[r²SCAN] V₄MoRu₃ (space group Pmmm, no. 47): net spin moment = 0.17 Bohr magnetons per atom
[r²SCAN] CsK₂Cu₃As₂ (space group R3̄m, no. 166): net spin moment = 0.00 Bohr magnetons per atom
[r²SCAN] Sr₂CaRh₃O₈ (space group R3m, no. 160): net spin moment = 0.00 Bohr magnetons per atom
[r2SCAN+U] Ag₂NpO₄ (space group C2/m, no. 12): net spin moment = 0.00 Bohr magnetons per atom
[GGA-PBEsol] Ba₂MnSe₄ (space group Fmmm, no. 69), -2% uniaxial strain along [100] (remark: not the ground state): net spin moment = 0.00 Bohr magnetons per atom
[HSE] CoNi₄Cu₃ (space group Cmmm, no. 65), on the lattice of CoNi4Ag3: net spin moment = 0.75 Bohr magnetons per atom
[r2SCAN+U] Sr₄Cu₆F₁₉ (space group I23, no. 197): net spin moment = 0.17 Bohr magnetons per atom
[r²SCAN] Zr5Cu3 (space group P4/mmm): net spin moment = 0.10 Bohr magnetons per atom
[r2SCAN+U] Sr₂FeAlO₆ (space group P4/mmm, no. 123): net spin moment = 0.41 Bohr magnetons per atom
[r²SCAN] Sc2Ni3Ge4 (space group Cmce): net spin moment = 0.00 Bohr magnetons per atom
[HSE] Hf₅Fe₄Cu (space group P4/mmm, no. 123), (110) slab, 8.7 Å film: net spin moment = 0.34 Bohr magnetons per atom
[r2SCAN+rVV10] ordered Sr₀.₅Ca₀.₅NiBN (space group Pmma, no. 51): net spin moment = 0.00 Bohr magnetons per atom